DFT results

- ZrHfCaN$_3$ (P3m1): DFT-PBEsol cell volume (Z = 2) 148.8 Å³
- Mn$_8$Rb$_2$Se$_9$ (C2/m): DFT-PBE cell volume (Z = 2) 1164 Å³
- YRh2Sn (P63/mmc): DFT-r2SCAN cell volume (Z = 2) 154.8 Å³
- hexagonal NiCoP: DFT-r2SCAN cell volume 94.86 Å³, number of formula units Z 3
- SnPb$_5$SeS$_5$ (Pm): PET-OMat-S (machine-learned potential) cell volume 328.0 Å³, number of atoms in the cell 12
- Sr$_4$SbAsBr$_2$ (I$\bar{4}$m2): DFT (LDA) cell volume 510.8 Å³, number of formula units Z 2
- 2H-zinc(II) sulfide: r²SCAN+rVV10 cell volume (4 atoms) 77.44 Å³
- In$_2$Rh (I4/mcm): MACE-MPA-0 (machine-learned potential) cell volume 248.3 Å³, number of formula units Z 4
- Hg$_2$SSe (P3m1): DFT-PBEsol cell volume 109.3 Å³, number of atoms in the cell 4
- face-centered cubic metallic lead: DFT-PBEsol cell volume (4 atoms) 120.1 Å³, volume per atom 30.01 Å³
- wolframite-type InVO4 (P2/c): DFT-PBEsol cell volume 131.7 Å³, number of formula units Z 2
- CuSr$_2$LiO$_4$ (P4/mmm): HSE03+SOC cell volume (8 atoms) 104.7 Å³